La₄FeSn₈ in Pmm2, orthorhombic; r²SCAN; shear modulus of elasticity 33.6 GPa; Young modulus 83.9 GPa; Poisson's ratio (μ) 0.25; ρ_calc 7.01 g/cm³; bulk modulus −V(∂P/∂V) 54.1 GPa; A^U 0.57
Mg₃MnCo₂ in Fd3̄m, cubic; r²SCAN; shear modulus of elasticity 45.2 GPa; Young modulus 108 GPa; Poisson's ratio (μ) 0.19; ρ_calc 4.27 g/cm³; bulk modulus −V(∂P/∂V) 58.1 GPa; A^U 0.03